| Crystal | Space group | Method | Remark | Energy relative to the ordered I-4m2 structure [meV/atom] |
|---|---|---|---|---|
| orthorhombic CaCoNiSi2 | #74 | HSE06 | doubtful: it includes the strain energy of another functional's geometry | -24.98 |